Computed values

With r2SCAN+rVV10 with independent particles and HSE06's gap, where absorption reaches 1 per μm, we obtain for BaHfTe3 (Pnma, #62) (gap: HSE06, wavelength: 248, thickness: 500) an E(α = 1 μm⁻¹) of 0.35 eV.
Calculations on Cs8Cd9Te15 (Cm, #8) (gap: HSE06, wavelength: 589, thickness: 500) with r2SCAN+rVV10 with independent particles and HSE06's gap, where absorption reaches 1 per μm (remark: by direct transitions alone, 0.20 eV above the indirect gap) yield an E(α = 1 μm⁻¹) of 1.21 eV.
With r2SCAN with independent particles and HSE06's gap, where absorption reaches 1 per μm, we obtain for stannite copper cadmium germanium selenide an E(α = 1 μm⁻¹) of 0.95 eV.